DFT results

DFT (r2SCAN) run on CaAg2Sn in Fm-3m (remark: metallic, and in good metals electrons carry most of the heat) finished: bulk over shear modulus = 3.32, longitudinal sound speed = 3.53 km/s, transverse sound speed = 1.64 km/s, mean sound speed = 1.84 km/s, Debye temperature = 197 K, minimum lattice thermal conductivity = 0.49 W/(m K)
r2SCAN+rVV10 run on non-crystalline TiZrOx (Ti:Zr = 80:20) (remark: a learned potential made the glass; this method failed its lab check; its conductivities tend to be low) finished: Allen-Feldman thermal conductivity at 300 K = 1.16 W/(m K), thermal diffusivity at 300 K = 0.438 mm²/s
r2SCAN+rVV10 run on CoPt (001) [P4/mmm] deposited on ThOTe (001) [P4/nmm] (remark: this method failed a lab check: work of separation) finished: work of separation = 1.34 J/m²
DFT (r2SCAN) run on As1 Pb2 Pd3 in Cmc2₁, no. 36 (remark: metallic, and in good metals electrons carry most of the heat) finished: bulk over shear modulus = 3.11, longitudinal sound speed = 3.56 km/s, transverse sound speed = 1.69 km/s, mean sound speed = 1.90 km/s, Debye temperature = 208 K, minimum lattice thermal conductivity = 0.52 W/(m K)
r2SCAN+rVV10 run on Cu2 S2 Se1 Sn1 in Cmc2₁, no. 36 finished: formation energy = -0.39 eV/atom
hybrid DFT (HSE06) run on S1 Se2 Sn2 Te1 Zn2 in P3m1, no. 156 finished: computed smallest direct gap = 0.381 eV
DFT (r2SCAN) run on O6 Sr2 Ta1 Yb1 in P2₁/c, no. 14, (001)-oriented surface, O termination above 2 Sr, from the bulk band edges finished: surface electron affinity = 2.73 eV
HSE06 with spin–orbit coupling run on AlSb–Hg₀.₀₆₂₅Mg₀.₉₃₇₅Se₀.₈₁₂₅Te₀.₁₈₇₅ heterointerface, pseudomorphic on InAs(110) finished: hole barrier from the first layer into the second = 1.762 eV, computed first layer's gap = 1.362 eV, computed second layer's gap = 2.656 eV
r2SCAN+rVV10 shifted to the HSE06 gap run on Tb2 Te6 Tl3 Y1 in C2/m, no. 12 (remark: 4f levels left out) finished: computed onset above band gap = 1.37 eV, onset of direct absorption at 10 per μm = 2.81 eV, direct absorption at 589 nm = 0.10 per μm, efficiency of an ideal solar cell 0.5 μm thick by direct absorption = 5.4 %
DFT (r2SCAN) run on monoclinic ZrO2 in P21/c, Cl on O's site next to Nb on Zr's site finished: transition level above valence band (+4/+2) = -0.31 eV, transition level above valence band (+2/+1) = 2.79 eV, transition level above valence band (+1/0) = 3.23 eV, transition level above valence band (0/-1) = 4.17 eV, transition level above valence band (-1/-2) = 4.37 eV
DFT (r2SCAN) run on CaGaO(BO3) in Ccc2 finished: electrons per atom (filled shells, Ga 4s) = 0.5, band centre from the valence band top (filled shells, Ga 4s) = -5.42 eV, electrons per atom (filled shells, Ga 4p) = 0.8, band centre from the valence band top (filled shells, Ga 4p) = -3.29 eV, electrons per atom (filled shells, B 2p) = 1.0, band centre from the valence band top (filled shells, B 2p) = -3.69 eV
WC run on Mg1 Pb1 Se4 Sn2 in Cmmm, no. 65 finished: volume = 25.4 Å³/atom
vdW-DF3-opt2 run on Co1 Ni2 Ru1 Si8 in R3̄m, no. 166 finished: density of states within about 0.4 eV of the Fermi level = 0.273 states/eV per atom
HSE06 with spin–orbit coupling run on hexagonal elpasolite Cs₂NaAlF₆, negative charge carriers (e⁻) finished: Seebeck coefficient at 600 K (doping 1e+18 per cm³) = -485 μV/K, Seebeck coefficient at 600 K (doping 1e+19 per cm³) = -290 μV/K, Seebeck coefficient at 600 K (doping 1e+20 per cm³) = -118 μV/K
r2SCAN+rVV10 with HSE06 band edges run on InGa₃N₄ (010) [Cm] [wurtzite (11-20)]/Ta₃N₅ (110) [Cmcm] interface finished: valence offset (film less substrate) = -0.27 eV, conduction offset (film less substrate) = -0.31 eV
DFT (r2SCAN) run on Al5 Hf6 Nb1 in Cmmm, no. 65 finished: electrons per atom (filled shells, Hf 5d) = 3.1, band centre from the Fermi level (filled shells, Hf 5d) = -1.96 eV, electrons per atom (filled shells, Nb 4d) = 4.4, band centre from the Fermi level (filled shells, Nb 4d) = -1.68 eV, electrons per atom (filled shells, Al 3p) = 2.3, band centre from the Fermi level (filled shells, Al 3p) = -2.86 eV
r2SCAN with HSE06 band edges run on Ge1 Li4 O4 in Cmcm, no. 63, Li on the Ge site finished: transition level above valence band (-2/-3) = 4.92 eV, transition level below conduction band (-2/-3) = 1.27 eV
r2SCAN and r2SCAN+rVV10 run on GeAsP in C2 (remark: signs depend on the cell's orientation) finished: electrons' part of the Pockels coefficient (r32) = -1.33 pm/V, electrons' part of the Pockels coefficient (r43) = -1.37 pm/V, electrons' part of the Pockels coefficient (r61) = 1.06 pm/V, electrons' part of the Pockels coefficient (r52) = -1.02 pm/V, electrons' part of the Pockels coefficient (r12) = 1.19 pm/V, electrons' part of the Pockels coefficient (r63) = -1.06 pm/V
DFT (r2SCAN) run on In1 Ru2 Sn1 in P4/mmm, no. 123, 99Ru Mössbauer spectrum finished: isomer shift against Ru metal (Ru) = -0.78 mm/s, quadrupole coupling (Ru) = -0.01 mm/s, field gradient Vzz (Ru) = -0.138 ×10²¹ V/m², field gradient's asymmetry (Ru) = 0.00
DFT (r2SCAN) run on Ni1 Sb3 in Im3̄, no. 204 finished: resistivity rise at 300 K = 0.35 % per K, resistivity at 77 K = 6.1 μΩ cm, resistivity of 8nm wire along best of three axes at 300 K = 47 μΩ cm, current weighted mean free path at 300 K = 6.3 nm, Drude lifetime at 300 K = 9.9 fs, electronic thermal conductivity by Wiedemann Franz at 300 K = 22 W/(m K)
DFT (r2SCAN) run on Pa3 Pd2 Si4 in C2/m, no. 12 finished: electrons per atom (filled shells, Si 3p) = 2.7, band centre from the Fermi level (filled shells, Si 3p) = -3.42 eV
r2SCAN+rVV10 shifted to the HSE06 gap run on Bi1 Ca1 Cl6 Na1 in P3̄1c, no. 163 finished: refractive index at 589 nm (across c) = 1.92, refractive index at 589 nm (along c) = 1.88
DFT (r2SCAN) run on Ba2CuF6 in I4/mmm finished: field gradient Vzz (Ba) = 0.85 ×10²¹ V/m², field gradient's asymmetry (Ba) = 0.05, quadrupole coupling size (Ba) = 4.87 MHz, highest NQR line (Ba) = 2.44 MHz, field gradient Vzz (Cu) = 21.4 ×10²¹ V/m², field gradient's asymmetry (Cu) = 0.09
DFT (r2SCAN) run on Ac1 H8 Li2 Rh1 in P3̄m1, no. 164 finished: energy above hull = 0.0 meV/atom, cohesive energy = 3.11 eV/atom, density = 4.91 g/cm³, formation energy with spin-orbit coupling = -0.539 eV/atom